{"formula": "L21 Ni2VSn", "xc": "r2SCAN+rVV10", "volume of the unit cell [Å³]": 215.7, "number of formula units Z": 4, "volume per atom [Å³]": 13.48}
{"formula": "MoPd3", "sg": "#166", "xc": "r2SCAN", "cell volume (hexagonal axes, Z = 3) [Å³]": 179.8}
{"formula": "Ra2GeO4", "sg": "#62", "xc": "r2SCAN", "volume of the unit cell [Å³]": 507.4, "number of atoms in the cell": 28, "volume per atom [Å³]": 18.12}
{"formula": "Er3Al5O12 garnet", "xc": "LAK", "conventional cell volume (160 atoms) [Å³]": 1730, "volume per atom [Å³]": 10.81}
{"formula": "WTiC", "sg": "#119", "xc": "LDA", "cell volume (12 atoms) [Å³]": 149.3}
{"formula": "Li2Pd3B", "sg": "#212", "xc": "r2SCAN+D3", "conventional cell volume (24 atoms) [Å³]": 304.3}
{"formula": "MgPt2", "sg": "Fd-3m", "xc": "PBE", "unit cell volume [Å³]": 421.9, "number of formula units Z": 8}
{"formula": "Cu2BeGeSe4", "sg": "#82", "xc": "r2SCAN", "volume of the unit cell (Z = 2) [Å³]": 324.2}
{"formula": "Mg2SSe", "sg": "#115", "xc": "LDA", "cell volume [Å³]": 93.99, "number of atoms in the cell": 4}
{"formula": "Sr3CuIrO6", "sg": "#15", "xc": "r2SCAN", "volume of the conventional unit cell [Å³]": 606.8, "number of formula units Z": 4, "volume per atom [Å³]": 13.79}
{"formula": "ZrNb3C4", "sg": "#221", "xc": "rSCAN", "unit cell volume (Z = 1) [Å³]": 93.84, "volume per atom [Å³]": 11.73}
{"formula": "HfZrPd4", "sg": "#216", "xc": "r2SCAN", "volume of the unit cell [Å³]": 410.9, "number of formula units Z": 4}
{"formula": "InAlNSb", "sg": "#115", "xc": "TPSS", "unit-cell volume [Å³]": 165.4, "number of formula units Z": 2}
{"formula": "MgAs2", "sg": "#33", "xc": "HSE06", "volume of the unit cell [Å³]": 322.1, "number of formula units Z": 4, "volume per atom [Å³]": 26.84}
{"formula": "BiSbS2Te", "sg": "#10", "xc": "LDA", "unit cell volume (Z = 2) [Å³]": 262.4, "volume per atom [Å³]": 26.24}
{"formula": "LiSr4CeCd4P7", "sg": "#160", "xc": "r2SCAN", "unit cell volume (hexagonal axes, Z = 3) [Å³]": 1242}
{"formula": "CsRbK2BeAs2", "sg": "R3m", "xc": "HSE06", "conventional cell volume (hexagonal axes) [Å³]": 804.5, "number of formula units Z": 3, "volume per atom [Å³]": 38.31}
{"formula": "Rh", "sg": "Fm-3m", "xc": "LAK", "cell volume V (4 atoms) [Å³]": 58.13}
{"formula": "MgBeSe2", "sg": "#8", "xc": "PBEsol", "unit-cell volume (Z = 4) [Å³]": 337.9}
{"formula": "AuCuFe2P2", "sg": "#115", "xc": "PBE", "unit cell volume (6 atoms) [Å³]": 83.60}
{"formula": "Mg15Sn", "sg": "#187", "xc": "r2SCAN", "unit cell volume [Å³]": 361.0, "number of atoms in the cell": 16}
{"formula": "La(SH)3", "sg": "#176", "xc": "r2SCAN", "unit cell volume (14 atoms) [Å³]": 249.6}
{"formula": "L12 Pt3Ni", "xc": "MACE-MPA-0 (machine-learned potential)", "unit cell volume (Z = 1) [Å³]": 58.49, "volume per atom [Å³]": 14.62}
{"formula": "Ag7MnTiV7O8F32", "sg": "#1", "xc": "r2SCAN", "volume of the unit cell [Å³]": 724.6, "number of atoms in the cell": 56}